Calculated properties

Calculations on vanadium incorporated on the Sc sublattice in ordered Sc0.125Ga0.875N in Cm with r2SCAN with HSE06 band edges (remark: further charges may be stable) yield a free-to-bound emission linewidth at 300 K (hole capture in charge state +1) of 0.52 eV.
Calculations on N incorporated on the O sublattice (N_{O}) in weberite-type Y3TaO7 in C2221 (4b site (0, 0.43, 0.25)) with r2SCAN with HSE06 band edges yield a FWHM at 300 K of the luminescence from electron capture by a centre of charge 0 of 0.70 eV.
Calculations on the N vacancy (V_{N}) in Ba2Si5N8 in Pmn21 (Wyckoff site 2a, x = 0, y = 0.8, z = 0.84) with r2SCAN with HSE06 band edges yield a free-to-bound emission linewidth at 300 K (hole capture in charge state 0) of 0.61 eV.
Calculations on Ga incorporated on the Ti sublattice (Ga_{Ti}) in Ti(SeO3)2 in P21/c with r2SCAN with HSE06 band edges yield a FWHM at 300 K of the luminescence from electron capture by a centre of charge 0 of 0.72 eV.
Calculations on N on Se's site in AgCuAl2Se4 in I-42m with r2SCAN with HSE06 band edges (remark: further charges may be stable) yield a FWHM at 300 K of the luminescence from electron capture by a centre of charge 0 of 0.24 eV.
Calculations on Cl on O's site in PtOF2 in Pca21 with r2SCAN+rVV10 with HSE06 band edges (remark: further charges may be stable) yield a free-to-bound emission linewidth at 300 K (hole capture in charge state 0) of 0.27 eV.
With r2SCAN with HSE06 band edges, we obtain for Mn on Y's site in Y3ONS2 in C2/m (site 4i at 0.39 0 0.06) a free-to-bound emission linewidth at 300 K (hole capture in charge state -1) of 0.55 eV.
Calculations on interstitial Cd in Rb2CdCl4 in I4/mmm with r2SCAN+rVV10 with HSE06 band edges (remark: further charges may be stable) yield a free-to-bound emission linewidth at 300 K (hole capture in charge state 0) of 0.65 eV.
Calculations on Ca incorporated on the Y sublattice (Ca_{Y}) in YF3 in P63/m with r2SCAN with HSE06 band edges (remark: further charges may be stable) yield a FWHM at 300 K of the luminescence from electron capture by a centre of charge 0 of 1.03 eV.
With r2SCAN with HSE06 band edges, we obtain for Fe incorporated on the Mg sublattice (Fe_{Mg}) in Mg2HgS3 in Fdd2 (Wyckoff site 8a, x = 0, y = 0, z = 0) a free-to-bound emission linewidth at 300 K (hole capture in charge state 0) of 0.34 eV.
With r2SCAN with HSE06 band edges, we obtain for Ga incorporated on the Be sublattice (Ga_{Be}) in wurtzite BeSe in P63mc a free-to-bound emission linewidth at 300 K (hole capture in charge state 0) of 0.42 eV.
Calculations on the O vacancy (V_{O}) in Sr2YSbO6 in P21/c (atomic position 4e: 0.19, 0.02, 0.27) with r2SCAN with HSE06 band edges (remark: further charges may be stable) yield a FWHM at 300 K of the luminescence from electron capture by a centre of charge +1 of 0.71 eV.